Crystal & Symmetry & Method & Unit cell volume (Z = 4) [Å³] & Volume per atom [Å³] \\
\hline
BaPtS3 & Pnma, orthorhombic & r2SCAN & 452.8 & 22.64 \\